DFT-r2SCAN run on AcIn (space group Pm-3m) finished: unit cell volume (2 atoms) = 69.42 Å³, volume per atom = 34.71 Å³